r²SCAN gives ordered CaRhGe₀.₅Si₀.₅ [P4mm] an electrons per atom (filled shells, Si 3p) of 3.2 and a band centre from the Fermi level (filled shells, Si 3p) of -3.35 eV. r²SCAN gives Ti4Zn5Ga [C2/m] an electrons per atom (filled shells, Ga 4p) of 3.0 and a band centre from the Fermi level (filled shells, Ga 4p) of -3.08 eV. r²SCAN predicts that Au3 Pd4 Sb2 [C2/m] has an electrons per atom (filled shells, Sb 5p) of 3.3 and a band centre from the Fermi level (filled shells, Sb 5p) of -4.45 eV. r²SCAN predicts that CrMnGaC [P63mc] has an electrons per atom (filled shells, Ga 4p) of 2.3, a band centre from the Fermi level (filled shells, Ga 4p) of -3.68 eV, an electrons per atom (filled shells, C 2p) of 3.3 and a band centre from the Fermi level (filled shells, C 2p) of -4.93 eV. r²SCAN+rVV10 predicts that ordered TlIn₀.₅Ga₀.₅I₂ [P2/m] has an electrons per atom (filled shells, Tl 6s) of 2.0, a band centre from the valence band top (filled shells, Tl 6s) of -5.02 eV, an electrons per atom (filled shells, Tl 6p) of 1.0, an electrons per atom (filled shells, In 5s) of 1.9, a band centre from the valence band top (filled shells, In 5s) of -3.13 eV and an electrons per atom (filled shells, In 5p) of 1.0. r²SCAN predicts that InGa2Sn [Pmmn] has an electrons per atom (filled shells, In 5s) of 1.2, a band centre from the Fermi level (filled shells, In 5s) of -4.79 eV, an electrons per atom (filled shells, In 5p) of 1.7, a band centre from the Fermi level (filled shells, In 5p) of -3.77 eV, an electrons per atom (filled shells, Ga 4s) of 1.2 and a band centre from the Fermi level (filled shells, Ga 4s) of -5.71 eV. r²SCAN+rVV10 predicts that La3InTe6 [Cmc21] has an electrons per atom (filled shells, Te 5s) of 1.7, a band centre from the valence band top (filled shells, Te 5s) of -10.28 eV, an electrons per atom (filled shells, Te 5p) of 4.5 and a band centre from the valence band top (filled shells, Te 5p) of -1.83 eV. r²SCAN gives Al1 O4 Si1 Tl1 [Pnma] an electrons per atom (filled shells, Tl 6s) of 1.8, a band centre from the valence band top (filled shells, Tl 6s) of -2.34 eV, an electrons per atom (filled shells, Tl 6p) of 0.5, a band centre from the valence band top (filled shells, Tl 6p) of -2.11 eV, an electrons per atom (filled shells, Al 3p) of 0.7 and a band centre from the valence band top (filled shells, Al 3p) of -3.68 eV. r²SCAN+rVV10 predicts that CsAs2Te [P21/m] has an electrons per atom (filled shells, Te 5s) of 1.8, a band centre from the valence band top (filled shells, Te 5s) of -9.78 eV, an electrons per atom (filled shells, Te 5p) of 4.7 and a band centre from the valence band top (filled shells, Te 5p) of -1.09 eV. r²SCAN predicts that Cs2Th(BO3)2 [R-3m] has an electrons per atom (filled shells, Cs 5p) of 5.9, a band centre from the valence band top (filled shells, Cs 5p) of -7.04 eV, an electrons per atom (filled shells, Th 6d) of 1.5, a band centre from the valence band top (filled shells, Th 6d) of -3.46 eV, an electrons per atom (filled shells, Th 5f) of 0.6 and a band centre from the valence band top (filled shells, Th 5f) of -2.22 eV. r²SCAN predicts that Al4 Cu1 Pt3 Th2 [P4̄m2] has an electrons per atom (filled shells, Th 6d) of 2.8, a band centre from the Fermi level (filled shells, Th 6d) of -2.54 eV, an electrons per atom (filled shells, Th 5f) of 0.5, a band centre from the Fermi level (filled shells, Th 5f) of -1.94 eV, an electrons per atom (filled shells, Pt 5d) of 9.0 and a band centre from the Fermi level (filled shells, Pt 5d) of -3.97 eV. r²SCAN gives CaYIn [P63/mmc] an electrons per atom (filled shells, Y 4d) of 2.1, a band centre from the Fermi level (filled shells, Y 4d) of -1.46 eV, an electrons per atom (filled shells, In 5s) of 1.3, a band centre from the Fermi level (filled shells, In 5s) of -5.56 eV, an electrons per atom (filled shells, In 5p) of 3.1 and a band centre from the Fermi level (filled shells, In 5p) of -1.47 eV.